{"compound": "ordered Sr0.2Ca0.8O", "space_group": "C2/m, No. 12", "system": "O interstitial", "method": "HSE06", "E(0/2−) - E_VBM [eV]": 3.32, "E_CBM - E(0/2−) [eV]": 1.84}
{"compound": "B2S6Sr3", "space_group": "C2/c, No. 15", "system": "H interstitial defect", "method": "DD-RSH-CAM", "E(+/−) - E_VBM [eV]": 2.04, "E_CBM - E(+/−) [eV]": 2.19}
{"compound": "Ruddlesden-Popper Ba2O4Zr", "system": "O-site F, Wyckoff 4e, x = 0, y = 0, z = 0.16", "method": "r2SCAN with HSE06 band edges", "remark": "further charges may be stable", "E(+/0) - E_VBM [eV]": 4.60, "E_CBM - E(+/0) [eV]": 0.01}
{"compound": "pyrophyllite dehydroxylate (Al2O11Si4)", "system": "O-site N, 2i site at (0.4, 0.18, 0.63)", "method": "r2SCAN+rVV10 with HSE06 band edges", "E(0/−) - E_VBM [eV]": 2.22, "E_CBM - E(0/−) [eV]": 3.89}
{"compound": "zinc-blende mercuric sulfide", "system": "Hg-site Pr", "method": "r2SCAN+rVV10 with HSE06 band edges", "remark": "4f levels left out", "E(+/0) - E_VBM [eV]": 0.39, "E_CBM - E(+/0) [eV]": 0.00}
{"compound": "h-boron nitride", "space_group": "P63/mmc, No. 194", "system": "antisite N on the B sublattice", "method": "r2SCAN", "remark": "N_B(+2) may not be converged", "E(2+/+) - E_VBM [eV]": -0.11}
{"compound": "O11P2W2", "space_group": "Pnma, No. 62", "system": "W-site Sb, crystallographic site 4c, frac. coords. [0.2, 0.25, 0.6]", "method": "r2SCAN with HSE06 band edges", "E(+/0) - E_VBM [eV]": 1.26, "E_CBM - E(+/0) [eV]": 2.70, "E(0/−) - E_VBM [eV]": 2.74, "E_CBM - E(0/−) [eV]": 1.22}
{"compound": "CuInS4Si", "space_group": "I-4, No. 82", "system": "In-site Sn", "method": "r2SCAN with HSE06 band edges", "E(+/0) - E_VBM [eV]": 1.59, "E_CBM - E(+/0) [eV]": 1.13, "E(0/−) - E_VBM [eV]": 1.89, "E_CBM - E(0/−) [eV]": 0.83}
{"compound": "N2OSrW", "space_group": "P1, No. 1", "system": "O-site C, position 1a, x/a = 0.25, y/b = 0.75, z/c = 0.27", "method": "HSE06", "E(4+/3+) - E_VBM [eV]": 0.95, "E_CBM - E(4+/3+) [eV]": 0.46}
{"compound": "gamma-indium(II) selenide", "system": "Se-site I, position 3a, x/a = 0, y/b = 0, z/c = 0.28", "method": "r2SCAN+rVV10 with HSE06 band edges", "E(+/0) - E_VBM [eV]": 1.13, "E_CBM - E(+/0) [eV]": 0.02}
{"compound": "AgCuGeHgS4", "space_group": "I-4, No. 82", "system": "Ge-site Al", "method": "r2SCAN with HSE06 band edges", "E(0/−) - E_VBM [eV]": 0.04, "E_CBM - E(0/−) [eV]": 0.99}
{"compound": "lead titanium oxide", "space_group": "C2/c, No. 15", "system": "Ti-site Ni, Wyckoff 4e, x = 0, y = 0.7, z = 0.25", "method": "r2SCAN with HSE06 band edges", "remark": "further charges may be stable", "E(2+/0) - E_VBM [eV]": 0.59, "E_CBM - E(2+/0) [eV]": 3.26}